| compound | space group | theory | result |
|---|---|---|---|
| SnI₂O₆F₂ | P2₁, monoclinic | r²SCAN+rVV10 | volume of the conventional unit cell (22 atoms) 318.6 Å³ |
| B2 InLa | - | SCAN | volume of the conventional unit cell 61.75 Å³; number of formula units Z 1; volume per atom 30.88 Å³ |
| NiPdGe | P4/nmm, tetragonal | r²SCAN+rVV10 | volume of the conventional unit cell 80.05 Å³; number of atoms in the cell 6 |
| InAu₂Y₃ | P4/mmm, tetragonal | HSE06 | volume of the conventional unit cell 146.5 Å³; number of formula units Z 1 |
| Zn₂Pb₃Mg₃S₈ | C2/m, monoclinic | MACE-MPA-0+D3(BJ) (machine-learned potential) | volume of the conventional unit cell (Z = 2) 656.3 Å³ |
| NiIr3 | Pm-3m | LDA | volume of the conventional unit cell (Z = 1) 52.30 Å³ |
| AlIn₂N₃ | I-4m2, tetragonal | LDA | volume of the conventional unit cell (12 atoms) 160.6 Å³ |
| VHf₄S₈Se₂ | Cm, monoclinic | r²SCAN+D3(BJ) | volume of the conventional unit cell (Z = 2) 664.1 Å³; volume per atom 22.14 Å³ |
| distrontium nitride (Sr₂N) | R-3m, rhombohedral | MACE-MPA-0 (machine-learned potential) | volume of the conventional unit cell (hexagonal axes, 9 atoms) 267.9 Å³; volume per atom 29.77 Å³ |
| HfSSe | C2/m, monoclinic | PBE+D3(BJ) | volume of the conventional unit cell (Z = 4) 277.4 Å³; volume per atom 23.12 Å³ |
| Pb₆S₅Se | C2/m, monoclinic | PET-MAD-S 1.6 (machine-learned potential) | volume of the conventional unit cell 653.3 Å³; number of formula units Z 2; volume per atom 27.22 Å³ |
| GeBi₂I₂ | R-3m, rhombohedral | PBE+D3(BJ) | volume of the conventional unit cell (hexagonal axes) 502.8 Å³; number of formula units Z 3 |